Calculated properties

ABW-type AlCsSiO4
functional: r²SCAN
strongest Raman line: 220 cm-1
strongest Raman line percent of area: 23
strongest Raman line efficiency: 12 ×10⁻⁹ per cm per sr
total Raman efficiency: 50 ×10⁻⁹ per cm per sr
mean electronic permittivity: 2.51

Nb2S [P4/nmm]
functional: GAM
remark: doubtful: it includes the strain energy of another functional's geometry
formation energy: -0.41 eV/atom

CaCN2(01-12) (R-3m) on InSb(110) (F-43m)
functional: r2SCAN+rVV10
work of separation: 0.327 J/m²
shortest distance across: 2.36 Å
interface dipole: -0.759 eV

PtCoBaP2 [I-4m2]
functional: LDA
density of states within about 0.2 eV of the Fermi level: 0.777 states/eV per atom
spin polarisation near the Fermi level: 1.02 %
largest spin moment on one atom: 0.550 μB

Ni6Ir [R-3m]
functional: r²SCAN
net magnetic moment: 0.75 μB/atom

Ag2Rh3Sr8 [Cmmm]
functional: r²SCAN
nearest neighbours (Sr–Rh): 3.11 Å
nearest neighbours (Sr–Ag): 3.29 Å

CrCu2Tl2Se4 [C2/m]
functional: r²SCAN
band centre from the Fermi level (filled shells, Cr 3d): -2.15 eV
electrons per atom (filled shells, Se 4p): 4.7
band centre from the Fermi level (filled shells, Se 4p): -2.94 eV

(010)-oriented AgCaGe2 surface [P21/m], d_slab = 8.5 Å
functional: PET-OMat-S (machine-learned potential)
surface energy: 0.64 J/m2

CoAsO4 [I41md]
functional: GW (G₀W₀@r2SCAN)
theoretical band gap: 2.12 eV

Zr5AlSn3 [P63/mcm]
functional: r²SCAN
mean Bader basin volume (Zr): 17.3 Å³
mean Bader basin volume (Al): 20.1 Å³
mean Bader basin volume (Sn): 29.1 Å³

CsNp(SO4)2 [P21/c]
functional: r2SCAN+U
other spins edge below the valence band top: 2.37 eV
other spins edge above the conduction band bottom: 0.82 eV

Ga3AlTe4 [Pm-3m]
functional: PBEsol
density of states within about 0.4 eV of the Fermi level: 0.379 states/eV per atom